DFT results

ScNaTe<sub>2</sub> (space group P-3m1, No. 164)
functional: r2SCAN+rVV10
energy to give off solid Te: 2.50 eV per Te atom
mass that the first step gives off as Te: 19.7 %